| Formula | Space group | Theory | Result |
|---|---|---|---|
| Cr₆GaSi | Pm3̄ | r²SCAN | energy above hull 74 meV/atom; cohesive energy 3.60 eV/atom; states at Fermi level 0.42 per eV per atom; unenhanced Sommerfeld coefficient 7.92 mJ/(mol K²); density 6.85 g/cm³ |
| Cr2SnV3(PO4)6 | P1 | r²SCAN+U | energy above hull 67 meV/atom; states at Fermi level 0.27 per eV per atom; unenhanced Sommerfeld coefficient 22.3 mJ/(mol K²); density 3.57 g/cm³; formation energy with spin-orbit coupling -2.415 eV/atom |
| YMg | Cmmm | r²SCAN | energy above hull 42 meV/atom; cohesive energy 2.99 eV/atom; states at Fermi level 0.56 per eV per atom; unenhanced Sommerfeld coefficient 2.66 mJ/(mol K²); density 3.37 g/cm³ |
| CaLaNi₂ | R3m | r²SCAN+rVV10 | energy above hull 53 meV/atom; cohesive energy 4.22 eV/atom; states at Fermi level 0.70 per eV per atom; unenhanced Sommerfeld coefficient 6.56 mJ/(mol K²); density 4.83 g/cm³ |